Simulation summary

orthorhombic Pd2ScSi in Cmcm, orthorhombic
functional: r2SCAN
color coordinate L*: 76
CIELAB a*: -1
b*: 2
C* value in CIELAB color space: 3

La2AgAu2 in P4/mbm
functional: r2SCAN
color coordinate L*: 77
CIELAB a*: 3
b*: 14
C* value in CIELAB color space: 15

cubic CoGaGe in F-43m, cubic
functional: r2SCAN
color coordinate L*: 74
CIELAB a*: 0.00
b*: -1
C* value in CIELAB color space: 1

monoclinic Mo3Ta2V2 in C2/m, monoclinic
functional: r2SCAN
color coordinate L*: 81
CIELAB a*: 0.00
b*: 0.00
C* value in CIELAB color space: 0.00